tetragonal Sc2MgGaC (#123); r2SCAN meta-GGA; shortest Mg–C bond length: 2.16 Å; shortest Sc–C bond length: 2.24 Å; shortest Sc–Ga bond length: 3.11 Å
triclinic Li3Ni2Co2O8 (#2); r²SCAN+U; shortest Co–O bond length: 1.85 Å; shortest Ni–O bond length: 1.89 Å; shortest Li–O bond length: 2.02 Å
orthorhombic MgCoSi2O6 (#61); r²SCAN+U; shortest Si–O bond length: 1.60 Å; shortest Co–O bond length: 2.00 Å; shortest Mg–O bond length: 2.03 Å
Cu4Ge (I4/m); r2SCAN meta-GGA; shortest Cu–Ge bond length: 2.52 Å
orthorhombic Na7O2I3 (#65); r²SCAN+rVV10; shortest Na–O bond length: 2.25 Å; shortest Na–I bond length: 3.25 Å
H3PO4 (P21/c); r²SCAN+rVV10; shortest H–O bond length: 0.98 Å; shortest P–O bond length: 1.50 Å
monoclinic CoFe2Se4 (#12); r2SCAN meta-GGA; shortest Fe–Se bond length: 2.42 Å; shortest Co–Se bond length: 2.50 Å
triclinic C14H14N4O6 (#2); r²SCAN+rVV10; shortest H–N bond length: 1.03 Å; shortest C–H bond length: 1.08 Å; shortest C–O bond length: 1.24 Å; C–C nearest-neighbor distance: 1.38 Å
monoclinic Rb2NaInI4 (#10); r²SCAN+rVV10; shortest Na–I bond length: 3.30 Å; shortest In–I bond length: 3.45 Å; shortest Rb–I bond length: 3.56 Å
Na2CaHf3O8 (R3m); r2SCAN meta-GGA; shortest Hf–O bond length: 2.05 Å; shortest Ca–O bond length: 2.22 Å; shortest Na–O bond length: 2.25 Å
NaPbCuF6 (P312); r2SCAN meta-GGA; shortest Cu–F bond length: 1.90 Å; shortest Na–F bond length: 2.24 Å; shortest Pb–F bond length: 2.44 Å
cubic K2TcBr6 (#225); r²SCAN+rVV10; shortest Tc–Br bond length: 2.51 Å; shortest K–Br bond length: 3.64 Å
DyZn3P3 (P63/mmc); r2SCAN meta-GGA; shortest Zn–P bond length: 2.29 Å; shortest Dy–P bond length: 2.84 Å
LuYO3 (C2); r2SCAN meta-GGA; shortest Lu–O bond length: 2.19 Å; shortest Y–O bond length: 2.22 Å
monoclinic Na2MnBr6 (#14); r²SCAN+U+rVV10; shortest Mn–Br bond length: 2.48 Å; shortest Na–Br bond length: 2.96 Å
SrPbIn2I6 (R3); r²SCAN+rVV10; shortest Pb–I bond length: 3.20 Å; shortest Sr–I bond length: 3.24 Å; shortest In–I bond length: 3.46 Å